First-principles data

Crystal & Space group & Theory & Remark & Result \\
\hline
ordered W$_{0.75}$Mo$_{0.25}$Se$_{1.75}$Te$_{0.25}$ & P3m1 & rev-vdW-DF2 & - & unit cell volume (12 atoms) 254.4 Å³ \\
RbScO$_{2}$ & P4/nmm & vdW-DF-cx & - & volume of the unit cell 139.0 Å³; number of atoms in the cell 8 \\
lithium rhodium uranium sulfide (Li₂Rh₂US₆) & C2/m & DFT-r2SCAN & - & unit-cell volume 405.5 Å³; number of formula units Z 2 \\
CoNi$_{3}$SiGe$_{3}$ & Pm & MACE-MPA-0 (machine-learned potential) & - & unit cell volume (8 atoms) 105.2 Å³; volume per atom 13.15 Å³ \\
ordered ZrS$_{1.25}$Se$_{0.5}$Te$_{0.25}$ & P3m1 & GFN1-xTB (tight binding) & doubtful: it relaxed to a cell whose proportions differ from the given one's by over 8% & conventional cell volume (12 atoms) 266.6 Å³ \\
C$_{7}$H$_{8}$N$_{2}$O$_{3}$ & Pnma & r2SCAN+rVV10 & - & volume of the unit cell (Z = 4) 696.0 Å³ \\
YIn3N4 & Cm & DFT-r2SCAN & - & unit cell volume 259.5 Å³; number of atoms in the cell 16 \\
ordered Cd$_{0.25}$Hg$_{0.25}$Zn$_{0.5}$S & Pm & DFT-PBEsol & - & cell volume (8 atoms) 175.8 Å³ \\
Tl$_{2}$MgHgF$_{6}$ & Fm$\bar{3}$m & DFT-r2SCAN & - & cell volume V 626.4 Å³; number of formula units Z 4 \\
GdPd$_{3}$ & Pm$\bar{3}$m & r2SCAN+D3 & - & volume of the conventional unit cell (4 atoms) 68.24 Å³ \\
Al2TiV2O10 & P-1 & r2SCAN+U & - & unit cell volume (30 atoms) 333.6 Å³ \\
IrPtNi$_{2}$Al$_{4}$ & R$\bar{3}$m & MS-PBEl & - & unit-cell volume (hexagonal axes) 312.5 Å³; number of formula units Z 3 \\